DFT results

| Formula | Space group | System | Functional | Calculated E_gap [eV] |
|---|---|---|---|---|
| GeSiS | P4/mmm, #123 | - | r²SCAN+rVV10 | 0.49 |
| PdBr₃ | C2/m, #12 | 2D sheet, layer count 3 | rVV10 | 0.00 |
| CdMn₂Br₆ | C2/m, #12 | - | HSE06 | 4.03 |
| Bi₂Ge₂O₇ | C2/m, #12 | - | B3PW91 | 3.52 |
| CaAg₂Se₂ | P3̄m1, #164 | - | PBEsol | 0.47 |